Computed values

Task: estimate the r2SCAN result for RbPa(BO3)2 (C2/c).
Answer: ⟨q_Bader⟩(Rb) 0.89 e, ⟨q_Bader⟩(Pa) 3.11 e, ⟨q_Bader⟩(B) 2.42 e and ⟨q_Bader⟩(O) -1.47 e

Q: What does r2SCAN give for orthorhombic CuRuGd (Imma, #74)?
A: The ⟨q_Bader⟩(Gd) is 1.35 e, the ⟨q_Bader⟩(Ru) is -0.91 e and the ⟨q_Bader⟩(Cu) is -0.44 e.

Task: estimate the r2SCAN result for orthorhombic Ir3Sm2Ge5 (Ibam, #72).
Answer: ⟨q_Bader⟩(Sm) 1.64 e, ⟨q_Bader⟩(Ir) -1.18 e and ⟨q_Bader⟩(Ge) 0.05 e

Q: What does r2SCAN give for monoclinic PaGaHgO5 (C2/c, #15)?
A: The ⟨q_Bader⟩(Hg) is 1.07 e, the ⟨q_Bader⟩(Ga) is 1.96 e, the ⟨q_Bader⟩(Pa) is 3.04 e and the ⟨q_Bader⟩(O) is -1.21 e.